First-principles data

disodium tellurate (space group Pbcn, no. 60), evaluated at temperature T = 300 K by r²SCAN => median phonon MFP for thermal transport 2.9 nm, median velocity of the phonons responsible for heat conduction 2.3 km/s, median heat-carrier lifetime 1.2 ps
EuOF (space group R-3m), at 600 K by r²SCAN => median phonon MFP for thermal transport 13 nm, median velocity of the phonons responsible for heat conduction 2.7 km/s, median heat-carrier lifetime 4.4 ps
Cr2ReO6 (space group P42/mnm), at 600 K by r²SCAN+U => median phonon MFP for thermal transport 62 nm, median velocity of the phonons responsible for heat conduction 3.9 km/s, median heat-carrier lifetime 15 ps
Y2ScAlO6 (space group P21/c), at 600 K by r²SCAN => median phonon MFP for thermal transport 22 nm, median velocity of the phonons responsible for heat conduction 4.0 km/s, median heat-carrier lifetime 4.2 ps
MgCrBO4 (space group Pnma), at 600 K by r²SCAN+U => median phonon MFP for thermal transport 20 nm, median velocity of the phonons responsible for heat conduction 4.9 km/s, median heat-carrier lifetime 3.8 ps
dysprosium oxysulfate (space group C2/c, no. 15), evaluated at temperature T = 600 K by r²SCAN => median phonon MFP for thermal transport 4.2 nm, median velocity of the phonons responsible for heat conduction 2.2 km/s, median heat-carrier lifetime 2.2 ps
Li2CuSb (space group F-43m), at 300 K by r²SCAN => median phonon MFP for thermal transport 11 nm, median velocity of the phonons responsible for heat conduction 2.2 km/s, median heat-carrier lifetime 5.6 ps
α-CoV2O6 (space group C2/m), at 600 K by r²SCAN+U => median phonon MFP for thermal transport 2.0 nm, median velocity of the phonons responsible for heat conduction 3.3 km/s, median heat-carrier lifetime 0.66 ps
La1 Ni1 O4 (space group P-1, no. 2), evaluated at temperature T = 600 K by r²SCAN+U => median phonon MFP for thermal transport 8.1 nm, median velocity of the phonons responsible for heat conduction 2.7 km/s, median heat-carrier lifetime 2.9 ps
Fe1 O6 Sb1 Zn2 (space group R3, no. 146), evaluated at temperature T = 300 K by r²SCAN+U => median phonon MFP for thermal transport 46 nm, median velocity of the phonons responsible for heat conduction 3.3 km/s, median heat-carrier lifetime 12 ps
vanadium(III) oxyfluoride (space group P2₁, no. 4), evaluated at temperature T = 300 K by r²SCAN+U => median phonon MFP for thermal transport 33 nm, median velocity of the phonons responsible for heat conduction 3.9 km/s, median heat-carrier lifetime 7.7 ps
Y2Ge2O7 (space group P43212), at 600 K by r²SCAN => median phonon MFP for thermal transport 18 nm, median velocity of the phonons responsible for heat conduction 2.9 km/s, median heat-carrier lifetime 4.7 ps
H1 Sb1 Sr2 (space group P4/nmm, no. 129), evaluated at temperature T = 300 K by r²SCAN+rVV10 => median phonon MFP for thermal transport 17 nm, median velocity of the phonons responsible for heat conduction 1.8 km/s, median heat-carrier lifetime 10 ps
Fe1 Rh2 Se4 (space group C2/m, no. 12), evaluated at temperature T = 300 K by r²SCAN => median phonon MFP for thermal transport 13 nm, median velocity of the phonons responsible for heat conduction 2.3 km/s, median heat-carrier lifetime 5.6 ps
RbNaO (space group P4/nmm), at 300 K by r²SCAN => median phonon MFP for thermal transport 2.5 nm, median velocity of the phonons responsible for heat conduction 2.1 km/s, median heat-carrier lifetime 1.4 ps
Mn1 O6 Sb1 V1 (space group Pbcn, no. 60), evaluated at temperature T = 300 K by r²SCAN+U => median phonon MFP for thermal transport 38 nm, median velocity of the phonons responsible for heat conduction 3.2 km/s, median heat-carrier lifetime 11 ps
Ir5 Sn7 (space group I4mm, no. 107), evaluated at temperature T = 300 K by r²SCAN => median phonon MFP for thermal transport 30 nm, median velocity of the phonons responsible for heat conduction 2.2 km/s, median heat-carrier lifetime 13 ps
Al1 La1 O6 Pt1 (space group P312, no. 149), evaluated at temperature T = 600 K by r²SCAN => median phonon MFP for thermal transport 7.1 nm, median velocity of the phonons responsible for heat conduction 2.5 km/s, median heat-carrier lifetime 3.0 ps
Al2 Ge1 Ni1 O6 (space group R3, no. 146), evaluated at temperature T = 300 K by r²SCAN+U => median phonon MFP for thermal transport 88 nm, median velocity of the phonons responsible for heat conduction 5.0 km/s, median heat-carrier lifetime 16 ps
Al1 Cr1 Mg1 S4 (space group Imma, no. 74), evaluated at temperature T = 600 K by r²SCAN => median phonon MFP for thermal transport 41 nm, median velocity of the phonons responsible for heat conduction 3.7 km/s, median heat-carrier lifetime 10 ps
Al4 Ca1 O8 Sr1 (space group Imm2, no. 44), evaluated at temperature T = 300 K by r²SCAN => median phonon MFP for thermal transport 15 nm, median velocity of the phonons responsible for heat conduction 3.0 km/s, median heat-carrier lifetime 4.7 ps
lithium iron nitride (space group Ibam, no. 72), evaluated at temperature T = 600 K by r²SCAN => median phonon MFP for thermal transport 5.7 nm, median velocity of the phonons responsible for heat conduction 5.4 km/s, median heat-carrier lifetime 1.1 ps
lithium orthotantalate (space group P2/c, no. 13), evaluated at temperature T = 300 K by r²SCAN => median phonon MFP for thermal transport 32 nm, median velocity of the phonons responsible for heat conduction 3.5 km/s, median heat-carrier lifetime 8.5 ps
Mn15O20Br6 (space group Fm-3m), at 300 K by r²SCAN+U (remark: These force constants put the top of the spectrum at 667 cm⁻¹, where frozen waves give 708, so the fit is doubtful) => median phonon MFP for thermal transport 70 nm, median velocity of the phonons responsible for heat conduction 3.2 km/s, median heat-carrier lifetime 23 ps
strontium chlorapatite (Sr₅(PO₄)₃Cl), evaluated at temperature T = 300 K by r²SCAN => median phonon MFP for thermal transport 17 nm, median velocity of the phonons responsible for heat conduction 2.9 km/s
Gd1 S3 Sc1 (space group Pnma, no. 62), evaluated at temperature T = 300 K by r²SCAN => median phonon MFP for thermal transport 15 nm, median velocity of the phonons responsible for heat conduction 2.2 km/s, median heat-carrier lifetime 7.3 ps
Li4 O6 Rh1 Sb1 (space group C2, no. 5), evaluated at temperature T = 300 K by r²SCAN => median phonon MFP for thermal transport 21 nm, median velocity of the phonons responsible for heat conduction 3.8 km/s, median heat-carrier lifetime 5.1 ps
double perovskite Sr₂TbRuO₆, evaluated at temperature T = 600 K by r²SCAN => median phonon MFP for thermal transport 11 nm, median velocity of the phonons responsible for heat conduction 2.8 km/s, median heat-carrier lifetime 3.7 ps
Cr4 Cu1 Mn1 Se8 (space group F-43m, no. 216), evaluated at temperature T = 300 K by r²SCAN => median phonon MFP for thermal transport 120 nm, median velocity of the phonons responsible for heat conduction 2.2 km/s, median heat-carrier lifetime 34 ps
barium hexafluoroantimonate (space group P-1, no. 2), evaluated at temperature T = 300 K by r²SCAN+rVV10 => median phonon MFP for thermal transport 5.7 nm, median velocity of the phonons responsible for heat conduction 1.6 km/s, median heat-carrier lifetime 3.4 ps
Al2 O7 Si1 Sr2 (space group P2₁, no. 4), evaluated at temperature T = 600 K by r²SCAN => median phonon MFP for thermal transport 19 nm, median velocity of the phonons responsible for heat conduction 3.4 km/s, median heat-carrier lifetime 5.9 ps
Mn1 Nd4 O1 Se6 (space group P6₃mc, no. 186), evaluated at temperature T = 300 K by r²SCAN => median phonon MFP for thermal transport 4.7 nm, median velocity of the phonons responsible for heat conduction 1.7 km/s, median heat-carrier lifetime 2.4 ps